DFT results

compound, space group, functional, result
LiHP2O6, C2/c, DFT (r2SCAN), average Bader volume per Li atom 3.2 Å³; average Bader volume per H atom 1.1 Å³; average Bader volume per P atom 2.9 Å³; average Bader volume per O atom 17.2 Å³
TlHgPS4, P21/m, r²SCAN+rVV10, average Bader volume per Tl atom 30.5 Å³; average Bader volume per Hg atom 21.3 Å³; average Bader volume per P atom 9.8 Å³; average Bader volume per S atom 27.0 Å³
Tl2MoO4 (thallium molybdate), C2, DFT (r2SCAN), average Bader volume per Tl atom 29.2 Å³; average Bader volume per Mo atom 11.1 Å³; average Bader volume per O atom 16.8 Å³
YZn9In2, R-3m, DFT (r2SCAN), average Bader volume per Y atom 16.7 Å³; average Bader volume per Zn atom 15.9 Å³; average Bader volume per In atom 22.3 Å³